Calculated properties

Q: What does r²SCAN give for CaMg5Rh6 in Immm?
A: The average QTAIM charge of Ca is 1.21 e, the average QTAIM charge of Mg is 1.58 e and the average QTAIM charge of Rh is -1.52 e.

Task: estimate the r²SCAN result for Ti6Sn2ON in C2/m.
Answer: average QTAIM charge of Ti 1.12 e, average QTAIM charge of Sn -1.66 e, average QTAIM charge of O -1.50 e and average QTAIM charge of N -1.94 e

Q: What does r²SCAN+rVV10 give for La2Se5 in Cmcm?
A: The average QTAIM charge of La is 1.79 e and the average QTAIM charge of Se is -0.72 e.

Q: What does r²SCAN give for TaRu3Ga2 in P4/mmm?
A: The average QTAIM charge of Ta is 1.42 e, the average QTAIM charge of Ru is -0.80 e and the average QTAIM charge of Ga is 0.49 e.

Task: estimate the r²SCAN result for Ca4Pd3Zn in Pmm2.
Answer: average QTAIM charge of Ca 1.34 e, average QTAIM charge of Pd -1.50 e and average QTAIM charge of Zn -0.84 e

Task: estimate the r²SCAN result for LaPtSi in I4_1md.
Answer: average QTAIM charge of La 1.64 e, average QTAIM charge of Pt -1.66 e and average QTAIM charge of Si 0.02 e

Q: What does r²SCAN give for Cu7Sn in Fm-3m?
A: The average QTAIM charge of Cu is -0.04 e and the average QTAIM charge of Sn is 0.31 e.

Task: estimate the r²SCAN result for Sc2Pt4GeSi in Amm2.
Answer: average QTAIM charge of Sc 1.70 e, average QTAIM charge of Pt -1.14 e, average QTAIM charge of Ge 0.28 e and average QTAIM charge of Si 0.88 e

Q: What does r²SCAN give for HfRhAl5 in P4/mmm?
A: The average QTAIM charge of Hf is 0.90 e, the average QTAIM charge of Rh is -4.30 e and the average QTAIM charge of Al is 0.68 e.

Task: estimate the r²SCAN result for SrAu2GaSn in I-4m2.
Answer: average QTAIM charge of Sr 1.46 e, average QTAIM charge of Au -1.07 e, average QTAIM charge of Ga 0.29 e and average QTAIM charge of Sn 0.39 e

Q: What does r²SCAN+rVV10 give for Tl4Y3ScS8 in R-3m?
A: The average QTAIM charge of Tl is 0.62 e, the average QTAIM charge of Y is 2.01 e, the average QTAIM charge of Sc is 1.89 e and the average QTAIM charge of S is -1.30 e.

Q: What does r²SCAN give for Sr5V2N6 in C2/c?
A: The average QTAIM charge of Sr is 1.44 e, the average QTAIM charge of V is 1.66 e and the average QTAIM charge of N is -1.75 e.

Task: estimate the r²SCAN+U result for Li2Ti2(PO4)3 in Pbcn.
Answer: average QTAIM charge of Li 0.91 e, average QTAIM charge of Ti 2.35 e, average QTAIM charge of P 3.91 e and average QTAIM charge of O -1.52 e

Q: What does r²SCAN+U+rVV10 give for AgCu2PdCl6 in P-1?
A: The average QTAIM charge of Ag is 0.72 e, the average QTAIM charge of Cu is 0.69 e, the average QTAIM charge of Pd is 0.88 e and the average QTAIM charge of Cl is -0.50 e.

Task: estimate the r²SCAN result for BaTiTeO6 in P312.
Answer: average QTAIM charge of Ba 1.72 e, average QTAIM charge of Ti 2.35 e, average QTAIM charge of Te 3.42 e and average QTAIM charge of O -1.25 e

Q: What does r²SCAN give for Ba3Pt2Zn4 in C2/m?
A: The average QTAIM charge of Ba is 1.23 e, the average QTAIM charge of Pt is -1.39 e and the average QTAIM charge of Zn is -0.23 e.

Q: What does r²SCAN+rVV10 give for Tl3La2ScS6 in C2/m?
A: The average QTAIM charge of Tl is 0.60 e, the average QTAIM charge of La is 1.90 e, the average QTAIM charge of Sc is 1.88 e and the average QTAIM charge of S is -1.25 e.

Q: What does r²SCAN+rVV10 give for potassium tetrachlorogallate in Pnma?
A: The average QTAIM charge of K is 0.89 e, the average QTAIM charge of Ga is 1.66 e and the average QTAIM charge of Cl is -0.64 e.

Q: What does r²SCAN give for SrYPd2P2 in P-3m1?
A: The average QTAIM charge of Sr is 1.43 e, the average QTAIM charge of Y is 1.87 e, the average QTAIM charge of Pd is -0.63 e and the average QTAIM charge of P is -1.02 e.

Q: What does r²SCAN+U give for NpTi2O6 in C2/m?
A: The average QTAIM charge of Np is 2.63 e, the average QTAIM charge of Ti is 2.39 e and the average QTAIM charge of O is -1.23 e.

Task: estimate the r²SCAN+U result for NiRhO4 in P2/m.
Answer: average QTAIM charge of Ni 1.52 e, average QTAIM charge of Rh 1.85 e and average QTAIM charge of O -0.84 e

Q: What does r²SCAN+rVV10 give for BaGa2Te4 in Cccm?
A: The average QTAIM charge of Ba is 1.44 e, the average QTAIM charge of Ga is 0.72 e and the average QTAIM charge of Te is -0.72 e.

Task: estimate the r²SCAN result for Ti2Ni9As in P4/mmm.
Answer: average QTAIM charge of Ti 1.46 e, average QTAIM charge of Ni -0.30 e and average QTAIM charge of As -0.22 e

Task: estimate the r²SCAN result for Sc8GaSn2 in C2/m.
Answer: average QTAIM charge of Sc 0.99 e, average QTAIM charge of Ga -2.83 e and average QTAIM charge of Sn -2.57 e